Computed values

Q: What does r2SCAN+rVV10 give for amorphous Sn$_{0.36}$Zr$_{0.26}$Mg$_{0.2}$Ga$_{0.18}$O$_{1.71}$ (remark: a learned potential made the glass)?
A: The harmonic phonon specific heat at 100 K is 0.180 J g⁻¹ K⁻¹, the harmonic phonon specific heat at 150 K is 0.279 J g⁻¹ K⁻¹, the harmonic phonon specific heat at 200 K is 0.357 J g⁻¹ K⁻¹, the harmonic phonon specific heat at 250 K is 0.415 J g⁻¹ K⁻¹, the harmonic phonon specific heat at 300 K is 0.457 J g⁻¹ K⁻¹ and the harmonic phonon specific heat at 400 K is 0.511 J g⁻¹ K⁻¹.

Q: What does r2SCAN+rVV10 give for amorphous Bi$_{0.68}$Pb$_{0.32}$O$_{1.34}$ (remark: a learned potential made the glass; the cells have voids)?
A: The harmonic phonon specific heat at 500 K is 0.239 J g⁻¹ K⁻¹ and the harmonic phonon specific heat at 600 K is 0.243 J g⁻¹ K⁻¹.